Computed values

r2SCAN with HSE06 band edges run on Ga7AlO12 (P-1), Ga on the Al site, in the growth limit that most favours this defect finished: defect formation energy ΔH_D,q (q = 0, E_F = E_V) = 0.11 eV
r2SCAN+rVV10 with HSE06 band edges run on Ag2InGaTe2Se2 (C2), missing Se atom, in the growth limit that most favours this defect finished: defect formation energy ΔH_D,q (q = +2, E_F = E_V) = 1.17 eV, defect formation energy ΔH_D,q (q = +1, E_F = E_V) = 2.21 eV, defect formation energy ΔH_D,q (q = 0, E_F = E_V) = 1.70 eV, defect formation energy ΔH_D,q (q = -1, E_F = E_V) = 2.71 eV, defect formation energy ΔH_D,q (q = -2, E_F = E_V) = 3.92 eV
r2SCAN with HSE06 band edges run on α-Si3N4 (P31c), interstitial Mg, in the growth limit that most favours this defect (remark: further charges may be stable) finished: defect formation energy ΔH_D,q (q = +2, E_F = E_V) = -3.72 eV, defect formation energy ΔH_D,q (q = +1, E_F = E_V) = 0.97 eV, defect formation energy ΔH_D,q (q = 0, E_F = E_V) = 5.63 eV
r2SCAN with HSE06 band edges run on Ca2Hf7O16 (R-3), missing O atom, Wyckoff 6c, x = 0, y = 0, z = 0.43, in the chemical potential limit that most favors the defect (remark: further charges may be stable) finished: defect formation energy ΔH_D,q (q = +2, E_F = E_V) = -7.60 eV, defect formation energy ΔH_D,q (q = +1, E_F = E_V) = -3.33 eV
r2SCAN with HSE06 band edges run on NaCuZrS3 (Cmcm), Tb atom occupying a Na lattice site, in the growth limit that most favours this defect (remark: further charges may be stable) finished: defect formation energy ΔH_D,q (q = +2, E_F = E_V) = -1.14 eV
r2SCAN with HSE06 band edges run on MgZnS2 (P-4m2), F on S's site, in the growth that favours it most finished: defect formation energy ΔH_D,q (q = +1, E_F = E_V) = -1.04 eV, defect formation energy ΔH_D,q (q = -1, E_F = E_V) = 5.00 eV
r2SCAN+rVV10 with HSE06 band edges run on W3Se4S2 (P-6m2), missing S atom, in the growth limit that most favours this defect (remark: further charges may be stable; The perfect crystal gains by a distortion that a defect or a carrier set off in another calculation, so it is probably unstable at 0 K, and these numbers are for the undistorted form) finished: defect formation energy ΔH_D,q (q = 0, E_F = E_V) = 2.34 eV, defect formation energy ΔH_D,q (q = -1, E_F = E_V) = 3.24 eV, defect formation energy ΔH_D,q (q = -2, E_F = E_V) = 4.92 eV
r2SCAN with HSE06 band edges run on beta-SnB4O7, O self-interstitial, in the growth limit that most favours this defect (remark: further charges may be stable) finished: defect formation energy ΔH_D,q (q = +2, E_F = E_V) = 4.46 eV, defect formation energy ΔH_D,q (q = +1, E_F = E_V) = 3.72 eV, defect formation energy ΔH_D,q (q = 0, E_F = E_V) = 4.14 eV, defect formation energy ΔH_D,q (q = -1, E_F = E_V) = 6.92 eV, defect formation energy ΔH_D,q (q = -2, E_F = E_V) = 9.54 eV